DFT results

According to r2SCAN, the 193Ir Mössbauer spectrum of MgTiRuIr (F-43m) has an Ir Mössbauer isomer shift with respect to iridium metal of 0.91 mm/s and an Ir quadrupole splitting of 0.00 mm/s.
At the r2SCAN level, the 193Ir nuclear gamma resonance (NGR) spectrum of IrLaPSi (P4/nmm, tetragonal) shows an Ir Mössbauer isomer shift with respect to iridium metal of -0.11 mm/s.
At the r2SCAN level, the 193Ir nuclear gamma resonance (NGR) spectrum of IrLa2Rh (P2_1/m, monoclinic) shows an Ir Mössbauer isomer shift with respect to iridium metal of 2.39 mm/s.
At the r2SCAN level, the 193Ir nuclear gamma resonance (NGR) spectrum of AsIrKO6 (P312, trigonal) shows an Ir Mössbauer isomer shift with respect to iridium metal of 0.78 mm/s.
At the r2SCAN level, the 193Ir Mössbauer spectrum of Sc3IrGe3 (Pnma) shows an Ir Mössbauer isomer shift with respect to iridium metal of -0.16 mm/s.
According to r2SCAN, the 193Ir Mössbauer spectrum of Ba2IrO4 (I41/acd) has an Ir Mössbauer isomer shift with respect to iridium metal of -1.43 mm/s.
According to r2SCAN, the 193Ir nuclear gamma resonance (NGR) spectrum of IrNi4Pd3 (I4/mmm, tetragonal) has an Ir Mössbauer isomer shift with respect to iridium metal of 0.42 mm/s.
At the r2SCAN level, the 193Ir nuclear gamma resonance (NGR) spectrum of Fe3IrNi4 (C2/m, monoclinic) shows an Ir Mössbauer isomer shift with respect to iridium metal of 0.82 mm/s.